First-principles data

tetragonal Li2CrF6 (space group P42/mnm) by PBEsol → total spin moment 2.00 μB/formula unit
cubic KBa3GeSe3 (space group I-43m) by r2SCAN → total spin moment 0.00 μB/formula unit
tetragonal K2CuBr4 (space group P4/mmm) by r²SCAN+rVV10 → total spin moment 0.00 μB/formula unit
orthorhombic ScCoZn2 (space group Cmcm) by r2SCAN → total spin moment 0.00 μB/formula unit
2H-tungsten ditelluride by r²SCAN+rVV10 → total spin moment 0.00 μB/formula unit
tetragonal SiC (silicon carbide) (space group P42/mnm) by r2SCAN → total spin moment 0.00 μB/formula unit
Ni6Cu3InGa2 (space group P-3m1) by r2SCAN (remark: the magnetic order is undecided) → total spin moment 1.15 μB/formula unit
La2Ti2O7 (space group Cmc21) by r²SCAN+U → total spin moment 0.00 μB/formula unit
orthorhombic RuCo2Cu (space group Imm2) by PBE (remark: another spin order may be lower) → total spin moment 3.14 μB/formula unit
HfRhCo4 (space group F-43m) by HSE06 → total spin moment 7.23 μB/formula unit
trigonal Rb4BiO3I (space group P3m1) by r²SCANh → total spin moment 0.00 μB/formula unit
Ti2Sn (space group P63/mmc) by r2SCAN → total spin moment 0.00 μB/formula unit